At the r²SCAN+rVV10 level, C18H14Cl2CoN4 (Pc) shows a formation energy from the elements of -0.04 eV per atom.
At the r²SCAN+rVV10 level, BaPmAgTe3 (#63) shows a formation energy from the elements of -1.51 eV per atom.
According to DFT-r2SCAN, MgCu2-type ScAl2 has a formation energy from the elements of -0.54 eV per atom. Experiment gives it a formation enthalpy of -141.6 kJ/mol, or -0.4892 eV/atom (reaction calorimetry).
According to DFT-r2SCAN, KAlS2 (#40) has a formation energy from the elements of -1.49 eV per atom.
At the DFT-r2SCAN level, La4RhAu2In (R-3m) shows a formation energy from the elements of -0.78 eV per atom.
At the SevenNet-0 (machine-learned potential) level, VCr2Co5 (I4/mmm) shows a formation energy from the elements of -0.02 eV per atom.
At the DFT-r2SCAN level, Ba2Au5Ga3 (#115) shows a formation energy from the elements of -0.58 eV per atom.
At the DFT-r2SCAN level, In16O23 (#1) (NM calculation) shows a formation energy from the elements of -1.79 eV per atom.
According to MACE-MPA-0 (machine-learned potential), La2PbTiO6 (#148) has a formation energy from the elements of -2.96 eV per atom.
According to DFT-r2SCAN, Gd5O4(SeO3)2Cl3 (#12) has a formation energy from the elements of -2.78 eV per atom.
At the DFT-r2SCAN level, K2TeO2F4 (#87) shows a formation energy from the elements of -2.23 eV per atom.
At the optB88-vdW level, GeSb2S4 (#119) (remark: doubtful: it includes the strain energy of another functional's geometry) shows a formation energy from the elements of -0.24 eV per atom.
According to DFT-PBEsol, Mg4LaIn3 (#123) has a formation energy from the elements of -0.23 eV per atom.
At the r²SCAN+rVV10 level, MnInSn2Se4 (#10) shows a formation energy from the elements of -0.54 eV per atom.
At the MS2 level, monoclinic perovskite BiMnO3 (#15) shows a formation energy from the elements of -1.55 eV per atom.
According to DFT-r2SCAN, SrSnSi (C2/m) has a formation energy from the elements of -0.47 eV per atom.
At the r²SCAN+rVV10 level, Ni3Te2 (C2/m) shows a formation energy from the elements of -0.14 eV per atom.
According to r²SCAN+rVV10, Tl3ErTm2Te6 (C2/m) has a formation energy from the elements of -1.21 eV per atom.
According to r²SCAN+rVV10, Ca3Sb2Te2S4 (#166) has a formation energy from the elements of -1.41 eV per atom.
At the DFT-r2SCAN level, YScMn2Si2C (Cm) shows a formation energy from the elements of -0.62 eV per atom.
According to r²SCAN+rVV10, Sr2NpZrS6 (#14) has a formation energy from the elements of -2.10 eV per atom.
At the DFT-r2SCAN level, Cu8Au4In (#25) shows a formation energy from the elements of 0.01 eV per atom.
According to DFT-PBEsol, Ca3MgF8 (#71) has a formation energy from the elements of -3.78 eV per atom.
At the r²SCAN+D3(BJ)-ATM level, In3AlNAs3 (#8) shows a formation energy from the elements of -0.30 eV per atom.